When the (001) face of triclinic bismuth tantalate (O-terminated, with Bi, O, O, Ta and O beneath, from the bulk band edges) is calculated with r²SCAN, the valence band maximum below the vacuum level is 6.3 eV.

We ran r²SCAN on Y2Ni in Pnma and found that its plasma frequency ωp is 2.53 eV, its root-mean-square Fermi velocity is 2.33 ×10⁵ m/s, its bulk resistivity × electron mean free path is 19.7 ×10⁻¹⁶ Ω m², its min. plasma freq. is 1.84 eV, its largest principal plasma frequency is 3.25 eV and its resistivity–mean free path product along the best axis is 12.6 ×10⁻¹⁶ Ω m².

We ran r²SCAN+U on Sr3Cu2WO9 in P-3m1 and found that its highest magnetic moment on any atom is 0.83 μ_B, its saturation magnetization is 0.00 T and its energy gain of the FM state over the most stable alternative spin configuration is -207 meV per magnetic atom.

When the complex formed by magnesium substituting for gallium and an arsenic vacancy in zinc-blende gallium(III) arsenide is calculated with HSE06 (remark: shallow levels aren't counted), the highest charge state in which the defect is stable is 2 e and the lowest stable q is -2 e.

We ran r²SCAN on CaYZn in I4mm and found that its EFG asymmetry parameter η at the Zn site is 0.00, its abs(CQ) for Zn is 1.22 MHz and its highest NQR transition frequency for Zn is 0.367 MHz.

When La2MgPd4Zn3 in P-4m2 is calculated with r²SCAN (remark: metallic, and in good metals electrons carry most of the heat), the B/G ratio is 4.42, the speed of sound (longitudinal) is 3.91 km/s, the shear-wave speed cs is 1.63 km/s, the mean sound velocity vm is 1.84 km/s, the Debye temperature is 203 K and the minimum phonon thermal conductivity is 0.55 W/m·K.

We ran r²SCAN on a neutral aluminum vacancy in LaCuAl3 in I4mm (2a position, fractional coordinates 0, 0, 0.59, aluminum-rich environment) and found that its unrelaxed E_form is 2.03 eV and its change in net magnetisation is 0.0 μ_B.

We ran r²SCAN on Bi8V7MoO32 in C2 and found that its compression modulus is 91 GPa.

We ran r²SCAN+rVV10 on Na3Sr3GaP4 in P63mc and found that its C11 is 75.7 GPa, its C12 is 26.5 GPa, its C13 is 21.7 GPa, its C33 is 85.2 GPa and its C44 is 26.7 GPa.

We ran r²SCAN on VFe4 in P42/m and found that its DOS at the Fermi level is 0.37 per eV per atom.

When Sr2NiCuSn4 in Amm2 is calculated with r²SCAN, the CIELAB lightness L* is 73, the a* (CIELAB colour) is 0.00, the color parameter b* is -3 and the CIE 1976 a,b chroma is 3.

When alpha-Fe2O3 in R-3c is calculated with r²SCAN+U+rVV10, the mass per unit volume is 5.27 g cm⁻³ and the formation energy with respect to competing phases is -119 meV atom⁻¹. In the lab, it shows a density of 5.3 g/cm³ (haematite, specific gravity).